Task: estimate the r2SCAN+rVV10 result for Tl2Cu2ThSe4 (C2/m).
Answer: enthalpy of formation -0.9 eV atom⁻¹